Simulation summary

allochalcoselite (Cl5Cu6O8PbSe2) was studied in r2SCAN+U, where its conventional cell volume (Z = 4) equals 1539 Å³ and its volume per atom equals 17.49 Å³. BeCd3STe3 in R3m was studied in PBEsol+U, where its conventional cell volume (hexagonal axes, 24 atoms) equals 688.4 Å³. BaYAgS2Se in Cmcm was studied in r2SCAN, where its conventional cell volume (24 atoms) equals 617.5 Å³. AgBaPdZn in No. 160 was studied in AM05, where its conventional cell volume (hexagonal axes) equals 289.9 Å³ and its number of formula units Z equals 3.